First-principles data

When Co2FeMg in P4/mmm is calculated with DFT-PBEsol, the volume of the unit cell (4 atoms) is 48.36 Å³.

We ran PET-MAD-S 1.6 (machine-learned potential) on Zr₂As₂S in I4/mmm, no. 139 and found that its volume of the unit cell (10 atoms) is 332.5 Å³.

When RbNa₂MnO₃ in Pnma, no. 62 is calculated with PBE+U, the volume of the unit cell is 448.8 Å³ and the number of formula units Z is 4.

We ran PET-OMAD-S (machine-learned potential) on InGaAl₂P₄ in Pmm2, no. 25 and found that its volume of the unit cell is 171.9 Å³ and its number of formula units Z is 1.